crystal  symmetry  case  theory  remark  result
MnPdS4  Imma  -  r²SCAN  -  net magnetic moment μ 0.00 μB per atom
CuAgCaSi2  I-4m2, tetragonal  -  r²SCAN  -  min. optical phonon freq. at Γ (imag. as negative) 105.0 cm-1
FeRaO2Br  Cmcm, orthorhombic  -  HSE  -  calculated Eg (direct) 1.74 eV; calculated band gap with SOC 1.74 eV
Co4Y8Ba5O21  I4/m, tetragonal  -  r²SCAN+U  -  energy above the ground-state hull 0.0 meV atom⁻¹; density 6.06 g/cc
ordered Zn0.5Mg0.5Se0.25Te0.75  R3m, rhombohedral  +1% strain applied along the [11-20] axis  r²SCAN  -  min. optical phonon freq. at Γ (imag. as negative) 32.07 cm-1
PdLaGe2  Cmcm, orthorhombic  -  r²SCAN  -  product of resistivity and electron mean free path along the least favourable axis 41.0 ×10⁻¹⁶ Ω m²
CuO2F2  C2/m, monoclinic  -  r²SCAN+rVV10  -  O–O nearest-neighbor distance 1.20 Å; distance between the nearest copper and fluorine atoms 1.91 Å
SnBSe3  P1, triclinic  -  r²SCAN+rVV10  -  formation energy -0.24 eV atom⁻¹
P-3m1 Ag2BaS2(0001) on Pnma ThSe2(001)  -  -  r²SCAN+rVV10  -  work of separation 1.03 J m⁻²; smallest cross-interface atomic separation 2.77 Å; interface dipole (ID) -0.24 eV
A-type lanthanum sesquioxide  -  defect pair of an O self-interstitial and H in an interstitial position  r²SCAN  -  (-/+) charge transition level above the VBM 0.98 eV
Pt6Pd5Mn  Immm, orthorhombic  -  r²SCAN  -  calculated band gap with SOC 0.00 eV
MnAgF6  I4/mmm, tetragonal  -  r²SCAN+U  -  antiferromagnetic ordering temperature 149 K; T_MFA 232 K; Weiss temperature 108 K; magnon energy bandwidth 152 meV; max. magnon speed 6.9 km s⁻¹; slowest magnon speed 2.9 km s⁻¹
Sn2Cu2ScY  P3m1, trigonal  -  r²SCAN  -  volume per atom 20.3 Å3/atom
FePtNi6  P-6m2  -  GGA-PBEsol  -  lattice constant a 5.027 Å; c-axis lattice parameter 4.089 Å; density 11.19 g/cc; mean nearest-neighbour distance 2.486 Å; mean interatomic distance between nickel and its 12 nearest neighbouring atoms 2.508 Å
NpLaRb2Se4  P2/m, monoclinic  -  r²SCAN+rVV10 shifted to the HSE06 gap  -  calculated offset of the absorption onset above the band gap 0.01 eV; absorption threshold for vertical transitions at α = 10 μm⁻¹ 2.58 eV; coefficient of direct absorption for 589 nm light 2.7 per μm; limiting efficiency of a 0.5-micrometre-thick solar cell based on the direct absorption spectrum 26.4 %
Au4ZnBi  P4/mmm  -  r²SCAN  -  imaginary part of the interband dielectric function at 0.5 eV 103; imaginary part of the interband dielectric function at 0.75 eV 78; imaginary part of the interband dielectric function at 1 eV 72; imaginary part of the interband dielectric function at 1.25 eV 45; imaginary part of the interband dielectric function at 1.5 eV 30; imaginary part of the interband dielectric function at 2 eV 14
In0.5625Al0.4375As/In0.5Al0.3125Ga0.1875As on InP(110)  -  -  HSE06+SOC  -  ΔEc (In0.5Al0.3125Ga0.1875As relative to In0.5625Al0.4375As) -0.153 eV; ΔEv (In0.5625Al0.4375As relative to In0.5Al0.3125Ga0.1875As) -0.0407 eV; calculated bandgap of In0.5625Al0.4375As 1.30 eV; calculated bandgap of In0.5Al0.3125Ga0.1875As 1.11 eV
rhombohedral thallium antimony telluride (11-20) grown on monoclinic arsenic telluride (001)  -  -  r²SCAN+rVV10  -  work of separation 0.46 J m⁻²; smallest cross-interface atomic separation 2.93 Å
CaIrCu  Imma  -  r²SCAN  -  imaginary part of the interband dielectric function at 0.5 eV 47; imaginary part of the interband dielectric function at 0.75 eV 36; imaginary part of the interband dielectric function at 1 eV 32; imaginary part of the interband dielectric function at 1.25 eV 26; imaginary part of the interband dielectric function at 1.5 eV 23; imaginary part of the interband dielectric function at 2 eV 19
Ruddlesden–Popper TiNdNaO4  P4/nmm, tetragonal  Zr-on-Nd substitution  DD-RSH-CAM  further charges may be stable; The perfect crystal gains by a distortion that a defect or a carrier set off in another calculation, so it is probably unstable at 0 K, and these numbers are for the undistorted form; 4f levels left out  (0/+) charge transition level above the VBM 5.25 eV
TiFr3Te3  C2/m, monoclinic  -  r²SCAN+rVV10  -  calculated VBM–CBM gap 0.68 eV
RhAgS2  P2_1/m, monoclinic  holes  r²SCAN+SOC  The undoped crystal's own electrons and holes change the coefficient by 10 μV/K or more up to 10¹⁸ per cm³ at 600 K and up to 10¹⁹ at 900 K, and the second set's often at heavier doping and lower temperature too. Those values, of which some even have their sign reversed, hang on the gap, and on giving electrons and holes the same relaxation time. r2SCAN usually makes a gap too narrow. HSE06 gives these bands a gap of 1.62 eV  S (900 K, doping 1e+18 cm⁻³) -285 μV/K; S (900 K, doping 1e+19 cm⁻³) 443 μV/K; S (900 K, doping 1e+20 cm⁻³) 425 μV/K; S (900 K, doping 1e+21 cm⁻³) 234 μV/K
Mg3TeO6  R-3  C on O's site, site 18f at 0.03 0.2 0.4, in the growth that favours it most  r²SCAN with HSE06 band edges  further charges may be stable  defect formation energy at the valence band maximum (q = +3) 0.25 eV; defect formation energy at the valence band maximum (q = +2) 1.97 eV; defect formation energy at the valence band maximum (q = +1) 4.48 eV; defect formation energy at the valence band maximum (q = 0) 7.90 eV; defect formation energy at the valence band maximum (q = -1) 11.84 eV
ScFeO3  Amm2  -  mBEEF  not the ground state  volume per atom 13.1 Å3/atom
DyPrNa2O4  I-4m2, tetragonal  -  r²SCAN  -  electron band mass 0.41 m₀
fcc silver (111) grown on MAX-phase V2GaC (0001)  -  -  r²SCAN+rVV10  -  work of separation 3.52 J m⁻²; smallest cross-interface atomic separation 2.84 Å; ΔΦ (Ag relative to V2GaC) -0.399 eV
Hf2N2S  I4/mmm  -  SG4  -  min. optical phonon freq. at Γ (imag. as negative) 12.40 cm-1
BeOs3Zr3Si2(20-21) surface  P-62m, hexagonal  -  r²SCAN  -  E_vac − EF 4.25 eV
SnZr2S6  C2/m, monoclinic  -  rVV10  -  min. optical phonon freq. at Γ (imag. as negative) 50.41 cm-1
Zn(IO3)2·2H2O  P-1  -  r²SCAN+rVV10  -  per-atom electron population of the occupied O(2p) states 5.0; band center ε_2p − E_VBM of occupied O states -2.74 eV
Ga2Sc  Imma, orthorhombic  -  r²SCAN  -  formation energy -0.62 eV atom⁻¹
In3Au7  P-1, triclinic  -  r²SCAN  -  avg. Bader charge (Au) -0.37 e; avg. Bader charge (In) 0.87 e